First-principles data

1. K3SbS4 (I-43m): r2SCAN and r2SCAN+rVV10 (remark: signs depend on the cell's orientation) linear EO (Pockels) coefficient r41 -2.60 pm/V
2. Al4SrO7 (Pmn2_1, orthorhombic): r2SCAN meta-GGA (remark: signs depend on the cell's orientation) linear EO (Pockels) coefficient r33 4.18 pm/V, linear EO (Pockels) coefficient r23 -1.72 pm/V, linear EO (Pockels) coefficient r51 0.77 pm/V, linear EO (Pockels) coefficient r42 -0.56 pm/V, linear EO (Pockels) coefficient r13 0.36 pm/V
3. Ga2TeSeS (Cc, monoclinic): r2SCAN and r2SCAN+rVV10 (remark: signs depend on the cell's orientation) linear EO (Pockels) coefficient r21 0.71 pm/V, linear EO (Pockels) coefficient r53 0.66 pm/V, linear EO (Pockels) coefficient r62 0.53 pm/V, linear EO (Pockels) coefficient r31 -0.40 pm/V
4. Ru2AsP3 (Pm, monoclinic): r2SCAN meta-GGA (remark: signs depend on the cell's orientation) linear EO (Pockels) coefficient r11 -1.14 pm/V, linear EO (Pockels) coefficient r21 -0.88 pm/V, linear EO (Pockels) coefficient r33 -0.52 pm/V, linear EO (Pockels) coefficient r31 -0.47 pm/V, linear EO (Pockels) coefficient r62 -0.37 pm/V, linear EO (Pockels) coefficient r13 -0.34 pm/V
5. MgBeSe2 (Cm): r2SCAN meta-GGA (remark: signs depend on the cell's orientation) linear EO (Pockels) coefficient r53 -0.09 pm/V, linear EO (Pockels) coefficient r21 -0.06 pm/V, linear EO (Pockels) coefficient r51 -0.06 pm/V, linear EO (Pockels) coefficient r31 0.06 pm/V
6. LiBF4 (P3_121, trigonal): r2SCAN meta-GGA (remark: signs depend on the cell's orientation) linear EO (Pockels) coefficient r41 0.06 pm/V, linear EO (Pockels) coefficient r11 -0.05 pm/V
7. MgCaSrSbAs (Cmc2_1, orthorhombic): r2SCAN and r2SCAN+rVV10 (remark: signs depend on the cell's orientation) linear EO (Pockels) coefficient r33 1.81 pm/V, linear EO (Pockels) coefficient r51 1.54 pm/V, linear EO (Pockels) coefficient r23 -0.97 pm/V, linear EO (Pockels) coefficient r13 0.76 pm/V, linear EO (Pockels) coefficient r42 -0.48 pm/V
8. GaHo3O6 (Cmc2_1, orthorhombic): r2SCAN meta-GGA (remark: signs depend on the cell's orientation) linear EO (Pockels) coefficient r33 1.91 pm/V, linear EO (Pockels) coefficient r23 -0.98 pm/V, linear EO (Pockels) coefficient r51 -0.90 pm/V, linear EO (Pockels) coefficient r13 -0.70 pm/V, linear EO (Pockels) coefficient r42 -0.62 pm/V
9. HgBaS2 (Pmc2_1, orthorhombic): r2SCAN and r2SCAN+rVV10 (remark: signs depend on the cell's orientation) linear EO (Pockels) coefficient r51 4.78 pm/V, linear EO (Pockels) coefficient r13 4.30 pm/V, linear EO (Pockels) coefficient r23 0.91 pm/V, linear EO (Pockels) coefficient r33 0.80 pm/V, linear EO (Pockels) coefficient r42 0.24 pm/V
10. brownmillerite Sr2In2O5 (Ima2): r2SCAN meta-GGA (remark: signs depend on the cell's orientation) linear EO (Pockels) coefficient r33 -2.91 pm/V, linear EO (Pockels) coefficient r13 1.46 pm/V, linear EO (Pockels) coefficient r51 1.36 pm/V, linear EO (Pockels) coefficient r23 0.59 pm/V, linear EO (Pockels) coefficient r42 0.54 pm/V
11. Rb3SmP2S8 (P21): r2SCAN and r2SCAN+rVV10 (remark: signs depend on the cell's orientation) linear EO (Pockels) coefficient r41 0.06 pm/V, linear EO (Pockels) coefficient r43 0.06 pm/V
12. TiCaSi2O7 (C2, monoclinic): r2SCAN meta-GGA (remark: signs depend on the cell's orientation) linear EO (Pockels) coefficient r41 6.65 pm/V, linear EO (Pockels) coefficient r43 -3.78 pm/V, linear EO (Pockels) coefficient r32 -3.75 pm/V, linear EO (Pockels) coefficient r52 2.26 pm/V, linear EO (Pockels) coefficient r63 2.11 pm/V, linear EO (Pockels) coefficient r12 -1.94 pm/V
13. AuInTe2 (I-42m): r2SCAN and r2SCAN+rVV10 (remark: signs depend on the cell's orientation) linear EO (Pockels) coefficient r41 4.26 pm/V, linear EO (Pockels) coefficient r63 3.12 pm/V
14. Sn3In4O12 (P1, triclinic): r2SCAN meta-GGA (remark: signs depend on the cell's orientation) linear EO (Pockels) coefficient r33 -1.40 pm/V, linear EO (Pockels) coefficient r22 -0.77 pm/V, linear EO (Pockels) coefficient r32 0.64 pm/V, linear EO (Pockels) coefficient r43 0.59 pm/V, linear EO (Pockels) coefficient r23 -0.57 pm/V, linear EO (Pockels) coefficient r13 -0.57 pm/V
15. Ba3B6O13H2 (Pc, monoclinic): r2SCAN meta-GGA (remark: signs depend on the cell's orientation) linear EO (Pockels) coefficient r23 0.25 pm/V, linear EO (Pockels) coefficient r51 -0.15 pm/V, linear EO (Pockels) coefficient r62 -0.11 pm/V, linear EO (Pockels) coefficient r13 -0.10 pm/V
16. InMg2SbO6 (R3, rhombohedral): r2SCAN meta-GGA (remark: signs depend on the cell's orientation) linear EO (Pockels) coefficient r13 -2.03 pm/V, linear EO (Pockels) coefficient r22 -0.45 pm/V, linear EO (Pockels) coefficient r11 -0.44 pm/V, linear EO (Pockels) coefficient r41 0.17 pm/V, linear EO (Pockels) coefficient r51 0.15 pm/V, linear EO (Pockels) coefficient r33 0.12 pm/V